DFT results

Compound; Symmetry; Functional; Remark; Result
pyrochlore Sc2Ge2O7; -; r2SCAN0; -; conventional cell volume (Z = 8) 868.6 Å³
Bi5Ta3; No. 51; r2SCAN+rVV10; -; "conventional cell volume 2286 Å³; number of atoms in the cell 80"
vacancy-ordered double perovskite TiRb2Cl6; -; SevenNet-0 (machine-learned potential); -; conventional cell volume (36 atoms) 1076 Å³
HgCdMgTe3; No. 8; HSE06; -; conventional cell volume (Z = 2) 417.6 Å³
NaRbK2OI2; I4mm; PBEsol; -; "conventional cell volume (Z = 2) 467.2 Å³; volume per atom 33.37 Å³"
Ge2Te3; No. 162; r2SCAN; -; conventional cell volume (10 atoms) 308.3 Å³
Cr2PbO8; No. 164; r2SCAN+rVV10; -; "conventional cell volume 151.0 Å³; number of atoms in the cell 11; volume per atom 13.73 Å³"
ZnSc3N; No. 221; r2SCAN; -; "conventional cell volume (5 atoms) 84.40 Å³; volume per atom 16.88 Å³"
AlYO2S; No. 99; LDA; -; "conventional cell volume 70.05 Å³; number of atoms in the cell 5"
ZnCa2N2; No. 12; PBEsol; -; conventional cell volume (Z = 4) 319.4 Å³
Mg2Cu3Al8Ge2; I4/mmm; r2SCAN; -; conventional cell volume (Z = 2) 503.1 Å³
Ce2O2Te; No. 139; PBEsol; -; "conventional cell volume 200.4 Å³; number of formula units Z 2; volume per atom 20.04 Å³"
AlScN2; No. 129; r2SCAN; -; "conventional cell volume (8 atoms) 80.12 Å³; volume per atom 10.02 Å³"
CuLa2O4; No. 69; PET-OMat-S (machine-learned potential); -; "conventional cell volume 407.9 Å³; number of atoms in the cell 28; volume per atom 14.57 Å³"
NiRu2Ti; No. 123; r2SCAN; -; "conventional cell volume (Z = 1) 52.66 Å³; volume per atom 13.17 Å³"
AgMn2Nb3; No. 123; optB86b-vdW; -; "conventional cell volume 92.68 Å³; number of atoms in the cell 6; volume per atom 15.45 Å³"
Zr3HfP4I4; No. 156; MACE-MPA-0+D3(BJ) (machine-learned potential); -; "conventional cell volume 336.2 Å³; number of formula units Z 1; volume per atom 28.01 Å³"
Gd3Te2Se; No. 164; HSE06; not the ground state; "conventional cell volume 168.5 Å³; number of atoms in the cell 6"
TiSiO4; No. 65; r2SCAN; -; conventional cell volume (12 atoms) 109.1 Å³
RuOCl2; Immm; LDA; -; "conventional cell volume 136.4 Å³; number of formula units Z 2"
Ga8Rh2Co3; No. 65; r2SCAN; -; conventional cell volume (Z = 2) 376.7 Å³
RbCl2F; No. 123; SCAN; -; "conventional cell volume 106.1 Å³; number of atoms in the cell 4; volume per atom 26.52 Å³"
InCo2Zr; No. 71; HSE06; doubtful; "conventional cell volume 133.1 Å³; number of atoms in the cell 8"
Ga5IrZr; No. 123; LDA; -; conventional cell volume (Z = 1) 114.8 Å³